Computed values

PET-OMAD-S (machine-learned potential) predicts that CsCl-type iron monosilicide (FeSi) has an average linear CTE at 300 K of 10.03 10⁻⁶/K, a Grüneisen γ(300 K) of 2.100, a C_p(300 K) of 43.04 J/(mol K) and a standard entropy at 298.15 K of 39.54 J/(mol K). Experiment gives FeSi (P213) a linear thermal expansion coefficient of 13 10⁻⁶/K (298 K), a heat capacity of 11.6 cal/(mol K) (293 K) and a standard entropy of 44.7 J/(mol K) (298.15 K). r2SCAN meta-GGA predicts that trigonal SrRuIrO₆ (No. 149) has a Cv (T = 50 K) of 32.4 J/(mol K), a Cv (T = 100 K) of 72.0 J/(mol K), a Cv (T = 200 K) of 135.0 J/(mol K), a Cv (T = 298 K) of 171.0 J/(mol K), a Cv (T = 600 K) of 207.9 J/(mol K) and a Cv (T = 1000 K) of 218.7 J/(mol K).